Task: estimate the DFT (LDA) result for Al5P4As [No. 160].
Answer: volume of the conventional unit cell (hexagonal axes) 619.0 Å³ and number of formula units Z 3

Task: estimate the BEEF-vdW result for TaMoPt2Al4 [No. 47].
Answer: volume of the conventional unit cell 124.7 Å³ and number of formula units Z 1

Task: estimate the CHGNet 0.3.0 (machine-learned potential) result for rock-salt TiN [Fm-3m].
Answer: volume of the conventional unit cell 76.64 Å³ and number of atoms in the cell 8

Task: estimate the HISS result for FePdRhGe [No. 216].
Answer: volume of the conventional unit cell 220.9 Å³ and number of atoms in the cell 16

Q: What does DFT (r2SCAN) give for Zn3Te2Se [No. 44]?
A: The volume of the conventional unit cell (Z = 2) is 318.2 Å³.

Task: estimate the DFT (PBEsol) result for BeAg2SiTe4 [No. 121].
Answer: volume of the conventional unit cell 437.9 Å³ and number of atoms in the cell 16

Q: What does PET-MAD-S 1.6+D3(BJ) (machine-learned potential) give for ordered K0.5Cs0.5Cl0.5I0.5 [No. 123]?
A: The volume of the conventional unit cell is 180.8 Å³, the number of atoms in the cell is 4 and the volume per atom is 45.19 Å³.

Task: estimate the optB88-vdW result for In4NP3 [No. 160].
Answer: volume of the conventional unit cell (hexagonal axes) 576.5 Å³, number of atoms in the cell 24 and volume per atom 24.02 Å³